Crystal; Symmetry; Functional; Conventional cell volume (16 atoms) [Å³]
Li3TaSe4; #121; PET-OMAD-S (machine-learned potential); 393.4